Computed values

Calculations on ZnCd3RbPAs2 (space group Pmm2) with optB88-vdW yield a conventional cell volume of 203.5 Å³ and a number of formula units Z of 1.
Calculations on alpha-ThSi2 with DFT (PBEsol) yield a conventional cell volume (12 atoms) of 239.8 Å³ and a volume per atom of 19.98 Å³.
Calculations on wurtzite HgS with PBE0 yield a conventional cell volume (Z = 2) of 104.2 Å³ and a volume per atom of 26.04 Å³.
Calculations on In2AsSb (space group P3m1) with DFT (PBEsol) yield a conventional cell volume (4 atoms) of 124.4 Å³ and a volume per atom of 31.10 Å³.
Calculations on InFeMn2C (space group P4/mmm) with r2SCAN meta-GGA yield a conventional cell volume of 65.40 Å³, a number of formula units Z of 1 and a volume per atom of 13.08 Å³.
With PBE+D3(BJ), we obtain for Ge2S3Se (space group P3m1) a conventional cell volume of 120.4 Å³ and a number of formula units Z of 1.
With DFT (PBEsol), we obtain for TiN (space group P63/mmc) a conventional cell volume (Z = 2) of 38.56 Å³ and a volume per atom of 9.640 Å³.
Calculations on Sr3C14O3 (space group P-1) with r2SCAN+rVV10 yield a conventional cell volume of 912.8 Å³ and a number of formula units Z of 4.
With DFT-LDA, we obtain for L12 SnNi3 a conventional cell volume of 48.23 Å³, a number of formula units Z of 1 and a volume per atom of 12.06 Å³.
Calculations on Er5Rh2Te2 (space group Cmce) with r2SCAN+rVV10 yield a conventional cell volume of 897.5 Å³ and a number of formula units Z of 4.
Calculations on ThCoSi3 (space group I4mm) with r2SCAN+rVV10 yield a conventional cell volume (10 atoms) of 162.1 Å³.
Calculations on rock salt YbTe with BEEF-vdW yield a conventional cell volume of 263.7 Å³, a number of atoms in the cell of 8 and a volume per atom of 32.96 Å³.